PBEsol gives MgHgZn2Te4 (space group Fmm2) a volume of the unit cell (32 atoms) of 982.6 Å³. PET-MAD-S 1.6 (machine-learned potential) gives CsAlSbH (space group R3m) a volume of the unit cell (hexagonal axes) of 352.4 Å³ and a number of formula units Z of 3. mBEEF gives ScPtGa (space group P-6m2) a volume of the unit cell (3 atoms) of 51.40 Å³ and a volume per atom of 17.13 Å³. rVV10 gives C₄₈H₂₀I₄ (space group P1̄) a volume of the unit cell (72 atoms) of 839.6 Å³. r2SCAN predicts that TlBiCu₂O₄ (space group Imm2) has a volume of the unit cell (16 atoms) of 225.8 Å³ and a volume per atom of 14.11 Å³. r2SCAN predicts that BeTiO3 (space group Amm2) has a volume of the unit cell of 117.1 Å³ and a number of atoms in the cell of 10. EAM (force field) predicts that PtCuAl (space group Ama2) has a volume of the unit cell of 164.0 Å³, a number of atoms in the cell of 12 and a volume per atom of 13.67 Å³. PBE gives Ta6AlGe (space group C2) a volume of the unit cell (Z = 4) of 566.1 Å³. r2SCAN gives Hf₂AlO (space group P6₃/mmc) a volume of the unit cell (Z = 2) of 122.9 Å³. EAM (force field) gives PdCu (space group R-3m) a volume of the unit cell (hexagonal axes, 6 atoms) of 81.24 Å³ and a volume per atom of 13.54 Å³. r2SCAN gives Pb2ZnWO6 (space group I4/m) a volume of the unit cell (Z = 2) of 256.4 Å³ and a volume per atom of 12.82 Å³. SOGGA11 predicts that ZrSiC2 (space group P3m1) has a volume of the unit cell of 52.98 Å³ and a number of atoms in the cell of 4.